According to r2SCAN, Sc6AsN2S3 (space group C2/m, #12) has a free-carrier plasma frequency of 2.57 eV, an RMS Fermi velocity of 3.91 ×10⁵ m/s, a ρ·λ of 31.2 ×10⁻¹⁶ Ω m², a lowest free-carrier plasma energy of 2.07 eV, a largest intraband plasma frequency of 3.09 eV and a ρλ product along the best axis of 20.6 ×10⁻¹⁶ Ω m².
At the r2SCAN level, Cu5Ca (space group P6/mmm, #191) shows a root-mean-square band velocity at EF of 8.04 10⁵ m/s, a plasma energy along the a direction of 5.60 eV, an unscreened plasma frequency along b of 5.60 eV and a c-axis plasma frequency of 7.98 eV.
At the r2SCAN+rVV10 with HSE06 band edges level, the V_P defect in Sn2Cd2SbP3 (space group C2, #5) (site 2b at 0 0.77 0.5) (remark: further charges may be stable) shows an unpaired-spin count for q = 0 of 1 and an unpaired-spin count for q = -1 of 0.00.
According to r2SCAN+rVV10, the (11-20) face of Hg3BiSeS3Br (space group P6_3mc, #186) has a surface energy of 0.50 J m-2.
According to r2SCAN, InPd4La2Si3 (space group P-4m2, #115) has an indium 5s occupation number per atom of 1.1, an EF-referenced center of mass of the occupied In 5s partial DOS of -5.97 eV, an indium 5p occupation number per atom of 2.0, an EF-referenced center of mass of the occupied In 5p partial DOS of -3.16 eV, a silicon 3p occupation number per atom of 2.8 and an EF-referenced center of mass of the occupied Si 3p partial DOS of -3.09 eV.
According to r2SCAN with spin–orbit coupling, BiAgCa (space group P6_3/mmc, #194) (remark: The undoped crystal's own electrons and holes change the coefficient by 10 μV/K or more up to 10²⁰ per cm³ at 300 K, up to 10²⁰ at 600 K and up to 10²⁰ at 900 K, and the second set's often at heavier doping and lower temperature too. Those values, of which some even have their sign reversed, hang on the overlap, and on giving electrons and holes the same relaxation time. r2SCAN can close a real gap. HSE06 gives these bands no gap) has an intrinsic Seebeck coefficient at 300 K with DOS scattering of 0 μV K⁻¹, an intrinsic Seebeck coefficient at 600 K with DOS scattering of 20 μV K⁻¹ and an intrinsic Seebeck coefficient at 900 K with DOS scattering of 21 μV K⁻¹.
At the r2SCAN level, Ti8PdAu3 (space group P4/mmm) shows a small-sphere absorption in water over the 400–700 nm range of 15 μm²/μm³ and a small-sphere absorption in water over the 700–1350 nm range of 3.9 μm²/μm³.
At the r2SCAN+rVV10 level, MnTl2GeTe4 (space group I-42m, #121) shows a Tl RMS displacement per axis at 298 K of 0.201 Å, a Mn RMS displacement per axis at 298 K of 0.157 Å, a Ge RMS displacement per axis at 298 K of 0.126 Å and a Te RMS displacement per axis at 298 K of 0.135 Å.
At the r2SCAN level, Zn3Ti4Sc2N3 (space group C2/c, #15) shows a ρλ product along the least favorable axis of 64.8 ×10⁻¹⁶ Ω m².
According to LDA, the (100) face of PtRuW2 (space group I4/mmm, #139) (5.8 Å film) has a density of states within about 0.2 eV of the Fermi energy of 1.104 states/eV per atom.
According to HSE06 with spin–orbit coupling, hole carriers in Y2S3 (space group Pnma, #62) has a S (600 K, doping 1e+18 cm⁻³) of 587 μV K⁻¹, a S (600 K, doping 1e+19 cm⁻³) of 390 μV K⁻¹, a S (600 K, doping 1e+20 cm⁻³) of 209 μV K⁻¹ and a S (600 K, doping 1e+21 cm⁻³) of 65 μV K⁻¹.
According to r2SCAN, AgMnCrS4 (space group Imma) (remark: without LO-TO splitting) has a top zone-centre optical mode of 380 cm⁻¹.
At the rev-vdW-DF2 level, TaSn2PtS8 (space group P2/m) shows a V/N of 21.3 A^3/atom.
According to r2SCAN+rVV10, V2RuO7 (space group Fmmm, #69) has a computed direct gap Eg^dir of 0.73 eV.
According to r2SCAN, CrW5V6 (space group Immm, #71) has a V/N of 14.2 A^3/atom.
At the r2SCAN level, Pa2BaO6 (space group Pnma, #62) shows a computed direct gap Eg^dir of 3.35 eV.
According to r2SCAN+rVV10, Nd2BaS4 (space group Pnma, #62) has a bulk/shear modulus ratio of 1.67, a compressional wave velocity of 4.11 km/s, a transverse elastic wave velocity vt of 2.37 km/s, an average speed of sound of 2.64 km/s, a TD of 262 K and a minimum lattice thermal conductivity κ_min of 0.55 W/mK.
At the r2SCAN level, GaAuBa (space group P-6m2, #187) shows an elastic stiffness constant C11 of 80.6 GPa, an elastic stiffness constant C12 of 47.4 GPa, an elastic stiffness constant C13 of 33.3 GPa, an elastic stiffness constant C33 of 54.3 GPa and an elastic stiffness constant C44 of 17.8 GPa.
At the HSE06 with spin–orbit coupling level, hole carriers in Zn2Sr2As3 (space group C2/m, #12) shows a S (600 K, doping 1e+18 cm⁻³) of 534 μV K⁻¹, a S (600 K, doping 1e+19 cm⁻³) of 352 μV K⁻¹, a S (600 K, doping 1e+20 cm⁻³) of 157 μV K⁻¹ and a S (600 K, doping 1e+21 cm⁻³) of 16 μV K⁻¹.
According to perturbation theory (r2SCAN+U), CuTlO (space group I-4m2, #119) (temperature: 600, bands: hse06, carriers: electrons, doping: 19) has an electronic contribution to the dielectric constant as entered in AMSET of 7.4.
At the r2SCAN level, the Se_P defect in Nb3TaAs2P2 (space group C2, #5) (25% Se) shows a density of states within about 0.4 eV of the Fermi energy of 0.298 states/eV per atom.
According to r2SCAN+rVV10, Si3PCl (space group Pmn2_1, #31) has a barrier height for layer gliding of 0.81 meV/Å² and a barrier height for layer gliding (at the higher-barrier gap where there are two) of 0.81 meV/Å².
According to a dielectric-dependent hybrid with spin–orbit coupling, the interface of LaScO3 with Sr0.5Pb0.5SnO3, (001) orientation, at the in-plane lattice constant of Sr0.5Pb0.5SnO3 (remark: this method failed a lab check: barrier for electrons) has a conduction band offset ΔEc (positive if lower in the first layer) of -2.440 eV.
At the r2SCAN level, Sn4ZnPt3Y2 (space group P-4m2, #115) shows a tin 5s occupation number per atom of 1.4, an EF-referenced center of mass of the occupied Sn 5s partial DOS of -8.23 eV, a tin 5p occupation number per atom of 3.0 and an EF-referenced center of mass of the occupied Sn 5p partial DOS of -3.60 eV.